Calculated properties

cubic AgIrScY (F-43m, no. 216) by r2SCAN → plasma frequency 4.80 eV, √⟨v_F²⟩ 5.56 ×10⁵ m/s, figure of merit ρ_0λ 12.2 ×10⁻¹⁶ Ω m²
orthorhombic MnVTi (Imma, no. 74) by r2SCAN → saturation magnetization 0.072 T, Fermi-level spin polarization 46 %
film of P-6m2 InSe(0001) on P-3m1 MgAl2C2(0001) by r²SCAN+rVV10 → work of separation (WoS) 0.344 J/m², shortest interatomic distance across the interface 3.11 angstrom, dipole-induced potential shift at the interface 0.220 eV
monoclinic W2AlNaO8 (P2/c, no. 13) by r²SCAN+U → incompressibility 108 GPa
trigonal MgTlRbCl6 (P312, no. 149) by r²SCAN+rVV10 → electron DOS mass m_de 1.1 m_e, CB effective density of states at 300 K 2.9e+19 cm^-3, splitting between the lowest and second-lowest conduction bands 3.76 eV, effective mass of holes 6.4 m_e, hole density-of-states effective mass 18 m_e, effective density of states at the valence band edge at 300 K 2e+21 cm^-3
Ca2Y3S6 (C2/m) by r2SCAN → CIELAB lightness L* 41, CIE a* -2, b* -8, CIELAB chroma 9
Y3SbAs2 (Immm) by r²SCAN+rVV10 → ⟨ε_2^inter⟩ (800–2500 nm) 7.2
hexagonal SiP2O7 (P63/m, no. 176) by r2SCAN → pressure coefficient dω/dp of the highest optical phonon 10.8 cm-1/GPa, Grüneisen constant of the highest-frequency vibration 0.71, lowest mode Grüneisen constant from 50 cm-1 upwards -0.85, bulk modulus B 85 GPa
rhombohedral ZnHg2PbSe4 (R3m, no. 160) by PBEsol0 → calculated min. direct gap 1.427 eV
monoclinic ScB3O6 (C2, no. 5) by HSE06 → calculated smallest direct band-gap energy E_g,dir 6.54 eV, ρ 2.49 g/cc, decomposition energy (negative if stable) 18 meV atom⁻¹
Nb2CuC (P63/mmc), (11-20) surface, 6.2 Å film by PBEsol → workfunction 3.37 eV
orthorhombic SnBePbTe3 (Imm2, no. 44) by r2SCAN (remark: doubtful: it relaxed to a cell whose proportions differ from the given one's by over 8%) → lowest zone-center optical phonon frequency (negative if imaginary) -313.2 cm⁻¹
Pm-3m FeNi3(111) on Cmc21 Si2N2O(010) by r²SCAN+rVV10 with HSE06 band edges (remark: this method failed a lab check: a barrier's change between two metals on one substrate) → n-type SBH 4.02 eV, p-type SBH 2.63 eV
triclinic ordered AgGaS1.5Te0.25Se0.25 (P1, no. 1) by r2SCAN → average electron effective mass 0.16 m_e
monoclinic CrNiTe4 (P2/m, no. 10) by r²SCAN+rVV10 → magnitude of the Cr quadrupole coupling constant 3.33 MHz, highest pure quadrupole resonance frequency of chromium 1.69 MHz
rhombohedral ordered Sn0.25Ge0.75S0.25Se0.75 (R3m, no. 160) by r2SCAN (remark: doubtful: it relaxed to a cell whose proportions differ from the given one's by over 8%) → formation enthalpy -0.21 eV/atom
monoclinic InMg2AgSe4 (Cm, no. 8), Al dopant on a Mg site, lattice site 2a (0.74 0 0.09), growth environment most favourable for its incorporation by r²SCAN+rVV10 with HSE06 band edges → defect formation energy of the +1 charge state for E_F at the valence band edge -0.40 eV, defect formation energy of the 0 charge state for E_F at the valence band edge 0.73 eV, defect formation energy of the -1 charge state for E_F at the valence band edge 2.66 eV
triclinic C30H16Cl2CuN4O4 (P-1, no. 2) by r²SCAN+rVV10 → formation enthalpy -0.13 eV/atom
LaCu6Al5 (Fddd) by r2SCAN → imaginary dielectric function ε_2 (interband only) at 0.5 eV 57, imaginary dielectric function ε_2 (interband only) at 0.75 eV 47, imaginary dielectric function ε_2 (interband only) at 1 eV 45, imaginary dielectric function ε_2 (interband only) at 1.25 eV 40, imaginary dielectric function ε_2 (interband only) at 1.5 eV 34, imaginary dielectric function ε_2 (interband only) at 2 eV 28
monoclinic Zn2CuK3F9 (C2/m, no. 12) by r2SCAN → volume per atom 13.2 Å^3/atom
triclinic Cu2KTeCl8 (P-1, no. 2) by r²SCAN+U+rVV10 → K 3p orbital occupancy per atom 6.0, occupied K 3p band centre relative to the VBM -12.52 eV, Cu 3d orbital occupancy per atom 9.6, occupied Cu 3d band centre relative to the VBM -2.69 eV, Te 5s orbital occupancy per atom 2.0, occupied Te 5s band centre relative to the VBM -11.02 eV
YZr5Al3 (P63/mcm) by r2SCAN → shear modulus μ 56.7 GPa, elastic modulus (E) 142 GPa, Poisson's ratio (μ) 0.25, ρ 5.42 g/cc, hydrostatic bulk modulus 96.1 GPa, elastic anisotropy index Aᵁ 0.19
amorphous Y2O3, interstitial H, mean over sites by r2SCAN (remark: the same calculation in HSE06 failed its lab check; a learned potential made the glass) → ε(+/0) − E_v 3.90 eV, ε(0/-) − E_v 1.37 eV, ε(+/-) − E_v 2.64 eV
tetragonal AgFeSc2 (P4/mmm, no. 123), (110) surface plane, 6.6 Å thick by rMS-RPBEl (remark: doubtful) → mean density of states in a window of roughly ±0.2 eV centred on E_F 0.967 states/eV per atom